Within r²SCAN, Ba2CaHfH2O4 (P4/mbm, no. 127) is found to have a theoretical density of 6.02 g/cm^3 and an energy of cohesion of 5.47 eV atom⁻¹.
Within r²SCAN+rVV10, melt-quenched amorphous In0.61Si0.28Sn0.11O1.695 (remark: a learned potential made the glass) is found to have a mass per unit volume of 5.55 g/cm^3.
Y5Sn2Te5 (I4/mmm) was studied in r²SCAN, where its theoretical density equals 6.12 g/cm^3, its energy relative to competing phases equals 52 meV/atom, its energy of cohesion equals 4.58 eV atom⁻¹ and its total DOS at the Fermi energy equals 0.31 per eV per atom.
Within r²SCAN+rVV10, Na2Zr(OH)6 (R3, no. 146) is found to have a theoretical density of 2.85 g/cm^3, an energy relative to competing phases of 15 meV/atom and an energy of cohesion of 4.41 eV atom⁻¹.